crystal & space group & method & result \\
\hline
β-MoB & - & PET-MAD-S 1.6 (machine-learned potential) & conventional cell volume (Z = 4) 82.52 Å³; volume per atom 10.32 Å³ \\
hafnium titanium nitride Hf$_2$Ti$_2$N$_3$ & C2/m & DFT (PBEsol) & volume of the unit cell (14 atoms) 165.3 Å³; volume per atom 11.81 Å³ \\
cerium magnesium nitride CeMgN$_2$ & Pnma & DFT (r2SCAN) & cell volume (16 atoms) 209.6 Å³ \\
GaAgGeSe$_4$ & I$\bar{4}$ & r²SCANh & volume of the unit cell (Z = 2) 355.3 Å³ \\
Sb$_2$S$_3$ & R$\bar{3}$m & PBE+D3 & volume of the conventional unit cell (hexagonal axes, Z = 3) 367.5 Å³; volume per atom 24.50 Å³ \\
CsY3Hf2Zr2N8 & R-3m & r²SCAN+rVV10 & volume of the unit cell (hexagonal axes, 48 atoms) 672.0 Å³; volume per atom 14.00 Å³ \\
rock-salt LaAs & - & DFT (r2SCAN) & volume of the unit cell (Z = 4) 238.1 Å³ \\
cadmium bromide CdBr$_3$ & C2 & DFT (PBEsol) & unit-cell volume 577.1 Å³; number of formula units Z 4 \\
silver bismuth fluoride AgBi$_2$F$_8$ & C2/m & DFT (PBEsol) & unit cell volume 297.9 Å³; number of formula units Z 2 \\
indium gallium aluminum phosphide In$_3$GaAlP$_5$ & Cm & BLYP & unit-cell volume 505.9 Å³; number of formula units Z 2 \\
strontium platinum gallium germanide Sr$_3$PtGa$_3$Ge$_2$ & P$\bar{6}$2m & DFT (r2SCAN) & volume of the unit cell (Z = 1) 205.2 Å³ \\
Ba2AgCuAs2 & #187 & SevenNet-0 (machine-learned potential) & conventional cell volume 163.9 Å³; number of atoms in the cell 6 \\